Formula  Symmetry  System  Functional  Remark  Result
Ga2Al2As2O9  Pbam  As vacancy, in the growth that favours it most  r2SCAN with HSE06 band edges  further charges may be stable  ΔH_f (E_F = E_VBM + E_g/2) 3.10 eV
Co7 Ir1  Fm-3m, No. 225  -  r2SCAN + spin-orbit coupling  -  iridium orbital moment m_orb for S ∥ a 0.094 Bohr magnetons
CuMoO₄-III  P-1, No. 2  neutral O-site vacancy, Wyckoff 2i, x = 0.28, y = 0.95, z = 0.91, oxygen-rich growth  r2SCAN  -  unrelaxed formation energy E_f 4.17 eV
Au1 C2 Sc4 Si1  P-6m2, No. 187  -  r2SCAN  -  Im ε_inter at ħω = 0.5 eV 40; Im ε_inter at ħω = 0.75 eV 16; Im ε_inter at ħω = 1 eV 7.4; Im ε_inter at ħω = 1.25 eV 11; Im ε_inter at ħω = 1.5 eV 20; Im ε_inter at ħω = 2 eV 28